{"formula": "CrB-type ZrPt", "xc": "CHGNet 0.3.0 (machine-learned potential)", "remark": "doubtful: it relaxed to a cell whose proportions differ from the given one's by over 8%", "volume of the conventional unit cell (Z = 4) [Å³]": 156.8}
{"formula": "NaZr3Se6", "sg": "R-3, no. 148", "xc": "r2SCAN+rVV10", "cell volume (hexagonal axes) [Å³]": 790.5, "number of formula units Z": 3}
{"formula": "In7NAs6", "sg": "R3m, no. 160", "xc": "MACE-MPA-0 (machine-learned potential)", "cell volume V (hexagonal axes, 42 atoms) [Å³]": 1159, "volume per atom [Å³]": 27.59}
{"formula": "C2H12Ga2N2", "sg": "P2_1/c, no. 14", "xc": "PET-OMat-S+D3(BJ) (machine-learned potential)", "cell volume (36 atoms) [Å³]": 344.8, "volume per atom [Å³]": 9.578}
{"formula": "Ca2MoN3", "sg": "P-1, no. 2", "xc": "r2SCAN+rVV10", "cell volume [Å³]": 178.7, "number of formula units Z": 2, "volume per atom [Å³]": 14.89}
{"formula": "SrCu2N2", "sg": "P2/m, no. 10", "xc": "PBE", "unit-cell volume [Å³]": 72.78, "number of atoms in the cell": 5}
{"formula": "YGaCO", "sg": "R-3m, no. 166", "xc": "r2SCAN", "unit cell volume (hexagonal axes, 24 atoms) [Å³]": 328.3}
{"formula": "TaNbO5", "sg": "Cm, no. 8", "xc": "MACE-MPA-0 (machine-learned potential)", "volume of the unit cell [Å³]": 202.5, "number of formula units Z": 2, "volume per atom [Å³]": 14.46}